Calculated properties

Ag4Au4Sr3 (Immm) was studied in DFT-r2SCAN, where its cell volume per atom equals 24.5 Å³ per atom.
SiVZr2 (C2/m) was studied in DFT-r2SCAN, where its mass density equals 5.98 g/cm^3, its E_hull (compound itself excluded from the hull) equals 42 meV per atom, its E_coh equals 5.76 eV atom⁻¹ and its total DOS at the Fermi energy equals 0.59 per eV per atom.
Within r²SCAN+rVV10, a BN(0001) [P63/mmc]/GaSb(110) [F-43m] junction is found to have a separation work of 0.23 J m⁻², a d_min (film–substrate) of 3.55 angstrom and a dipole-induced potential shift at the interface of -0.21 eV.
Within r²SCAN+rVV10, monolayer MoTe2 on Pb(100) is found to have an unrelaxed W_sep of 0.363 J m⁻², a vertical separation d_z at the interface of 3.462 angstrom, a contact work function of 3.976 eV and a change in E_vac after adding the 2D layer of 0.187 eV.
Within DFT-r2SCAN, CaRu2Sb2 (I4/mmm) is found to have a Fermi-level density of states of 0.32 per eV per atom.
F4FeRb (P4/mbm) was studied in r²SCAN+U, where its mean Fe spin moment together with the spin it induces in its surroundings equals 5 μB.
Within DFT-r2SCAN, Ir2CrGa (I4/mmm) is found to have a Ga quadrupolar coupling magnitude of 3.08 MHz and a highest pure quadrupole resonance frequency of gallium of 1.54 MHz.
Within r²SCAN+rVV10, Ge4SbTe5 (Immm) is found to have a theoretical band gap with SOC of 0.00 eV.
Within r²SCAN+U, NiV2O6·4H2O (C2/c) is found to have an average Bader volume of Ni of 8.9 Å^3, an average Bader volume of V of 7.2 Å^3, an average Bader volume of O of 16.2 Å^3 and an average Bader volume of H of 1.9 Å^3.
Br6CsInNa2 (R3) was studied in r²SCAN+rVV10, where its shortest In–Br distance equals 2.71 angstrom, its shortest Na–Br distance equals 2.89 angstrom and its shortest Cs–Br distance equals 3.43 angstrom.
Mg5Zn2 (C2/c) was studied in DFT-r2SCAN, where its shortest Mg–Zn distance equals 2.73 angstrom.
Within DFT-r2SCAN, the AgHfRbSTe2 (10-1) surface (P21/m) is found to have a surface energy γ of 0.23 J m⁻².
InMgRh2 (P4/mmm) was studied in DFT-r2SCAN, where its average Bader volume of Mg equals 5.2 Å^3, its average Bader volume of Rh equals 20.9 Å^3 and its average Bader volume of In equals 15.3 Å^3.
Within DFT-HSE06, MoO4Zn (P21/c) is found to have a theoretical smallest direct gap of 4.90 eV and a theoretical band gap with SOC of 4.85 eV. As measured, MoO4Zn (wolframite, P2/c) has a band gap of 3.22 eV.
Within r²SCAN+rVV10, Pd3Se16Ta4 (C2/m) is found to have a Pd 4d PDOS at E_F (states/eV/Pd atom) of 0.29, a Ta 5d PDOS at E_F (states/eV/Ta atom) of 0.29 and a Se 4p PDOS at E_F (states/eV/Se atom) of 0.17.
Within DFT-r2SCAN, the monoclinic Gd2MoO6 (110) surface (O termination above O, O, Mo, 2 O, Gd and O) is found to have an outward displacement of the outermost O atoms relative to the slab centre of -0.07 angstrom.